Calculated properties

compound & space group & case & functional & remark & result & measured \\
\hline
CdCON$_{2}$H$_{4}$Cl$_{2}$ & P$\bar{1}$, No. 2 & - & r²SCAN+rVV10 & - & heat capacity at 50 K and constant volume 48 J/(mol K); heat capacity at 100 K and constant volume 90 J/(mol K); heat capacity at 200 K and constant volume 131 J/(mol K); heat capacity at 298 K and constant volume 155 J/(mol K); heat capacity at 600 K and constant volume 199 J/(mol K); heat capacity at 1000 K and constant volume 227 J/(mol K) & - \\
GaBi$_{3}$Si$_{6}$O$_{18}$ & P3, No. 143 & - & a learned potential, harmonic, at constant volume, without any electrons' part, on a structure that the potential relaxed and DFT didn't & - & harmonic vibrational heat capacity at T = 298 K using a machine-learning force field (MLFF) 462 J/(mol K) & - \\
B2PN & I-42d & - & DFT (r2SCAN) & - & wavenumber of the lowest-lying optical phonon at the Brillouin zone centre (negative if imaginary) 412.2 cm-1; isotropically averaged linear thermal expansion coefficient (TEC) at 300 K 2.811 ppm/°C; linear thermal expansion coefficient perpendicular to the c axis at 300 K 2.677 ppm/°C; linear thermal expansion coefficient parallel to the c axis at 300 K 3.080 ppm/°C; Grüneisen γ(300 K) 0.860; isobaric heat capacity at 300 K 49.48 J/(mol K) & - \\
RuTaP & Pnma, No. 62 & - & DFT (r2SCAN) & - & energy above the convex hull 0.0 meV atom⁻¹; atomization energy per atom 6.72 eV atom⁻¹; total DOS at the Fermi energy 0.20 per eV per atom; unrenormalized Sommerfeld coefficient γ$_{0}$ 1.41 mJ/(mol K²); density 12.42 g/cc; energy of formation including the spin-orbit interaction -0.842 eV atom⁻¹ & - \\
Ca3Rh2Sb3 & Cmcm & - & DFT (r2SCAN) & - & energy above the convex hull 33 meV atom⁻¹; atomization energy per atom 4.05 eV atom⁻¹; total DOS at the Fermi energy 0.44 per eV per atom; unrenormalized Sommerfeld coefficient γ$_{0}$ 8.40 mJ/(mol K²); density 6.02 g/cc; energy of formation including the spin-orbit interaction -0.948 eV atom⁻¹ & - \\
Rh$_{2}$Ge & Pnma, No. 62 & - & DFT (r2SCAN) & - & energy above the convex hull 0.0 meV atom⁻¹; atomization energy per atom 5.39 eV atom⁻¹; total DOS at the Fermi energy 0.79 per eV per atom; unrenormalized Sommerfeld coefficient γ$_{0}$ 5.61 mJ/(mol K²); density 11.08 g/cc & density 11.4 g/cm³ (experimental, not X-ray) \\
Cu$_{10}$CaBa & Pmmm, No. 47 & - & DFT (r2SCAN) & - & energy above the convex hull 34 meV atom⁻¹; atomization energy per atom 3.62 eV atom⁻¹; total DOS at the Fermi energy 0.43 per eV per atom; unrenormalized Sommerfeld coefficient γ$_{0}$ 12.0 mJ/(mol K²); density 7.18 g/cc & - \\
Zn$_{5}$Sc & P6/mmm, No. 191 & - & DFT (r2SCAN) & - & energy above the convex hull 24 meV atom⁻¹; atomization energy per atom 2.15 eV atom⁻¹; total DOS at the Fermi energy 0.34 per eV per atom; unrenormalized Sommerfeld coefficient γ$_{0}$ 4.80 mJ/(mol K²); density 6.59 g/cc & - \\
In$_{2}$NiSb$_{3}$ & P2, No. 3 & - & PET-MAD, harmonic, at constant volume, on a structure that the potential relaxed and DFT didn't & - & harmonic vibrational heat capacity at T = 298 K using a machine-learning force field (MLFF) 144.6 J/(mol K) & - \\
Al$_{3}$Ag$_{2}$Ba$_{2}$ & C2/m, No. 12 & - & DFT (r2SCAN) & - & energy above the convex hull 59 meV atom⁻¹; atomization energy per atom 3.18 eV atom⁻¹; total DOS at the Fermi energy 0.53 per eV per atom; unrenormalized Sommerfeld coefficient γ$_{0}$ 8.75 mJ/(mol K²); density 4.69 g/cc & - \\
Te$_{40}$Se$_{34}$Ge$_{26}$ glass & - & - & r²SCAN+rVV10 & a learned potential made the glass & vibrational contribution to the entropy at 300 K 5.32 k_B per atom; ZPVE 24.1 meV atom⁻¹ & - \\
NbTa$_{2}$Se$_{6}$ & C2/m, No. 12 & - & r²SCAN+rVV10 & - & energy above the convex hull 23 meV atom⁻¹; atomization energy per atom 5.35 eV atom⁻¹; total DOS at the Fermi energy 0.41 per eV per atom; unrenormalized Sommerfeld coefficient γ$_{0}$ 8.73 mJ/(mol K²); density 7.56 g/cc; energy of formation including the spin-orbit interaction -0.938 eV atom⁻¹ & - \\
GaNi$_{2}$Ca$_{2}$ & C2/m, No. 12 & - & PBEsol+DMFT & - & electronic specific heat coefficient C$_{el}$/T 6.090 mJ/(mol K²) & - \\
SiGe & P$\bar{6}$m2, No. 187 & - & PET-OMAD-S (machine-learned potential) & - & wavenumber of the lowest-lying optical phonon at the Brillouin zone centre (negative if imaginary) 67.29 cm-1; isotropically averaged linear thermal expansion coefficient (TEC) at 300 K 2.978 ppm/°C; linear thermal expansion coefficient perpendicular to the c axis at 300 K 3.857 ppm/°C; linear thermal expansion coefficient parallel to the c axis at 300 K 1.221 ppm/°C; Grüneisen γ(300 K) 0.397; isobaric heat capacity at 300 K 43.36 J/(mol K) & - \\
Co$_{3}$Ti$_{2}$Y & P4/mmm, No. 123 & - & DFT (r2SCAN) & - & energy above the convex hull 40 meV atom⁻¹; atomization energy per atom 4.88 eV atom⁻¹; total DOS at the Fermi energy 0.35 per eV per atom; unrenormalized Sommerfeld coefficient γ$_{0}$ 4.92 mJ/(mol K²); density 6.63 g/cc & - \\
PdAs$_{2}$ & C2/c, No. 15 & - & DFT (r2SCAN) & - & wavenumber of the lowest-lying optical phonon at the Brillouin zone centre (negative if imaginary) 81.74 cm-1; isotropically averaged linear thermal expansion coefficient (TEC) at 300 K 5.577 ppm/°C; Grüneisen γ(300 K) 0.625; isobaric heat capacity at 300 K 69.93 J/(mol K); entropy (298.15 K) 96.57 J/(mol K) & - \\
Al$_{2}$NiCo$_{5}$ & I4/mmm, No. 139 & - & PBEsol+DMFT & - & electronic specific heat coefficient C$_{el}$/T 85.60 mJ/(mol K²) & - \\
CuY$_{2}$Ge$_{4}$ & Amm2, No. 38 & - & ab initio molecular dynamics (r²SCAN, at a learned potential's melting point) & - & melting enthalpy ΔH$_{m}$ from first-principles molecular dynamics 160.3 kJ/mol; relative volume change upon fusion 6.6 %; volume per atom of the crystalline phase at the predicted melting temperature (DFT-MD) 20.90 Å³ per atom; mass density of the liquid phase from first-principles molecular dynamics at the computed melting point 5.66 g/cc; mean self-diffusion coefficient D of the liquid at the calculated melting temperature from ab initio molecular dynamics 1.5 10⁻⁵ cm²/s; liquid-phase Fermi-level DOS from first-principles molecular dynamics at the computed melting point 0.44 per eV and atom & - \\
In$_{8}$Pd$_{4}$La & I4/mmm, No. 139 & - & DFT (r2SCAN) & - & energy above the convex hull 64 meV atom⁻¹; atomization energy per atom 3.58 eV atom⁻¹; total DOS at the Fermi energy 0.32 per eV per atom; unrenormalized Sommerfeld coefficient γ$_{0}$ 9.9 mJ/(mol K²); density 9.15 g/cc & - \\
Ir2Ni & Cmmm & - & PBEsol+DMFT & - & electronic specific heat coefficient C$_{el}$/T 17.856 mJ/(mol K²) & - \\
Zn$_{5}$Mg$_{5}$Ba$_{2}$ & Pmmm, No. 47 & - & DFT (r2SCAN) & - & energy above the convex hull 24 meV atom⁻¹; atomization energy per atom 1.81 eV atom⁻¹; total DOS at the Fermi energy 0.55 per eV per atom; unrenormalized Sommerfeld coefficient γ$_{0}$ 15.6 mJ/(mol K²); density 4.16 g/cc & - \\
PdNi$_{3}$Sc$_{4}$ & R$\bar{3}$m, No. 166 & - & DFT (r2SCAN) & - & energy above the convex hull 10 meV atom⁻¹; atomization energy per atom 4.84 eV atom⁻¹; total DOS at the Fermi energy 0.66 per eV per atom; unrenormalized Sommerfeld coefficient γ$_{0}$ 12.56 mJ/(mol K²); density 5.93 g/cc & - \\
AlCu$_{2}$Sr & P6$_{3}$/mmc, No. 194 & - & DFT (r2SCAN) & - & energy above the convex hull 0.0 meV atom⁻¹; atomization energy per atom 3.55 eV atom⁻¹; total DOS at the Fermi energy 0.42 per eV per atom; unrenormalized Sommerfeld coefficient γ$_{0}$ 3.96 mJ/(mol K²); density 4.74 g/cc & - \\
PtNi$_{2}$Co$_{5}$ & Pmmn, No. 59 & - & DFT (r2SCAN) & - & energy above the convex hull 32 meV atom⁻¹; atomization energy per atom 4.87 eV atom⁻¹; total DOS at the Fermi energy 0.65 per eV per atom; unrenormalized Sommerfeld coefficient γ$_{0}$ 12.24 mJ/(mol K²); density 11.15 g/cc; energy of formation including the spin-orbit interaction -0.038 eV atom⁻¹ & - \\
Cu$_{3}$MoTi$_{4}$ & P4/mmm, No. 123 & - & PBEsol+DMFT & - & electronic specific heat coefficient C$_{el}$/T 47.328 mJ/(mol K²) & - \\
Ni$_{3}$PtCo$_{2}$ & P3m1, No. 156 & biaxial ε$_{∥}$ = -2.4%, (0001) plane & PBEsol+DMFT & - & electronic specific heat coefficient C$_{el}$/T 99.96 mJ/(mol K²) & - \\
LaRhPt2 & R-3m & - & DFT (r2SCAN) & - & energy above the convex hull 16 meV atom⁻¹; atomization energy per atom 6.07 eV atom⁻¹; total DOS at the Fermi energy 0.66 per eV per atom; unrenormalized Sommerfeld coefficient γ$_{0}$ 6.24 mJ/(mol K²); density 13.91 g/cc; energy of formation including the spin-orbit interaction -0.878 eV atom⁻¹ & - \\
PuAgRbTeSe$_{2}$ & P2$_{1}$/m, No. 11 & - & r²SCAN+rVV10 & - & energy above the convex hull 19 meV atom⁻¹; atomization energy per atom 3.82 eV atom⁻¹; total DOS at the Fermi energy 0.44 per eV per atom; unrenormalized Sommerfeld coefficient γ$_{0}$ 6.24 mJ/(mol K²); density 6.47 g/cc; energy of formation including the spin-orbit interaction -1.227 eV atom⁻¹ & - \\
damiaoite (In$_{2}$Pt) & - & - & DFT (r2SCAN) & - & S$_{vib}$(50 K) 20.1 J/(mol K); S$_{vib}$(100 K) 54.0 J/(mol K); S$_{vib}$(200 K) 99.9 J/(mol K); S$_{vib}$(298 K) 128.7 J/(mol K); S$_{vib}$(600 K) 180.3 J/(mol K); S$_{vib}$(1000 K) 218.4 J/(mol K) & - \\
AlFeSi & P4mm, No. 99 & - & PBEsol+DMFT at 600 K with a fixed double counting & - & magnetic-ion share of the DMFT DOS at the gap edge where that share is smaller (0 if gapless or if a wide band sets the gap) 0.00 %; electronic heat capacity coefficient by DMFT 3.6 mJ/(mol K²) & - \\
Cu$_{3}$Ni$_{2}$RhCo & P2$_{1}$/m, No. 11 & - & PBEsol+DMFT & - & electronic specific heat coefficient C$_{el}$/T 77.84 mJ/(mol K²) & - \\
Cu2Sb-type AlMnGe & P4/nmm, No. 129 & - & a learned potential, quasi-harmonic to first order, at constant pressure, without any electrons' part, on a structure that the potential relaxed and DFT didn't & - & heat capacity at constant pressure at 300 K by a learned potential 69.0 J/(mol K) & - \\